Task: estimate the PBEsol result for CaCu5-type LaCu5 (P6/mmm).
Answer: unit cell volume 91.20 Å³ and number of formula units Z 1

Q: What does SevenNet-0 (machine-learned potential) give for CsRbPdIBr5 (Imm2)?
A: The conventional cell volume (Z = 2) is 664.6 Å³ and the volume per atom is 36.92 Å³.

Q: What does PBEsol give for TaCuRhZn (I-4m2)?
A: The unit cell volume is 111.7 Å³ and the number of formula units Z is 2.

Task: estimate the r²SCAN+rVV10 result for As2SO4F4 (P-4).
Answer: cell volume (11 atoms) 170.1 Å³ and volume per atom 15.46 Å³